## O6SbSr2Zn (space group R-3)
r²SCAN results
closest Sb–O contact distance: 1.97 Å
closest Zn–O contact distance: 2.05 Å
closest Sr–O contact distance: 2.57 Å

## GePt2Si2 (space group P21/m)
r²SCAN results
closest Pt–Si contact distance: 2.38 Å
nearest-neighbour spacing d(Si–Si): 2.39 Å
closest Pt–Ge contact distance: 2.49 Å

## C20H17GeN (space group P-1)
r²SCAN+rVV10 results
closest H–C contact distance: 1.08 Å
closest N–C contact distance: 1.16 Å
nearest-neighbour spacing d(C–C): 1.39 Å
closest Ge–C contact distance: 1.93 Å

## AsPaSe (space group I4/mmm)
r²SCAN results
nearest-neighbour spacing d(As–As): 2.87 Å
closest Pa–As contact distance: 2.94 Å
closest Pa–Se contact distance: 3.01 Å